Zr36Ir26Cu21Ta17 metallic glass by DFT (r2SCAN) (remark: a learned potential made the glass) → density 11.9 g/cm³
Zr3Sb (I-4) by DFT (r2SCAN) → density 7.07 g/cm³, energy above competing phases -18 meV/atom, cohesive energy 5.47 eV/atom, states at Fermi level 0.60 per eV per atom